First-principles data

According to r²SCAN+rVV10, amorphous Ge10Se80Te10 (remark: a learned potential made the glass; this method failed its lab check; its conductivities tend to be low) has a harmonic (Allen-Feldman) thermal conductivity at 100 K of 0.119 W/m·K, a harmonic (Allen-Feldman) thermal conductivity at 150 K of 0.124 W/m·K, a harmonic (Allen-Feldman) thermal conductivity at 200 K of 0.126 W/m·K, a harmonic (Allen-Feldman) thermal conductivity at 250 K of 0.127 W/m·K, a harmonic (Allen-Feldman) thermal conductivity at 400 K of 0.129 W/m·K and a harmonic (Allen-Feldman) thermal conductivity at 500 K of 0.129 W/m·K.

According to r²SCAN+rVV10, non-crystalline SiC₀.₆₉₅ (mass density 2.348 g cm⁻³) (remark: a learned potential made the glass; this method failed its lab check; its conductivities tend to be low) has a harmonic (Allen-Feldman) thermal conductivity at 600 K of 0.980 W/m·K.

According to r²SCAN+rVV10, non-crystalline Ge-Se-Te (28 at.% Se and 25 at.% Te, balance Ge) (remark: a learned potential made the glass; this method failed its lab check; its conductivities tend to be low) has a harmonic (Allen-Feldman) thermal conductivity at 100 K of 0.165 W/m·K, a harmonic (Allen-Feldman) thermal conductivity at 150 K of 0.174 W/m·K, a harmonic (Allen-Feldman) thermal conductivity at 200 K of 0.178 W/m·K, a harmonic (Allen-Feldman) thermal conductivity at 250 K of 0.180 W/m·K, a harmonic (Allen-Feldman) thermal conductivity at 400 K of 0.183 W/m·K and a harmonic (Allen-Feldman) thermal conductivity at 500 K of 0.183 W/m·K.

According to r²SCAN+rVV10, non-crystalline hafnium aluminum scandium oxide (Hf₀.₃₇Al₀.₃₃Sc₀.₃O₁.₆₈₅) (remark: a learned potential made the glass; this method failed its lab check; its conductivities tend to be low) has a harmonic (Allen-Feldman) thermal conductivity at 600 K of 1.14 W/m·K.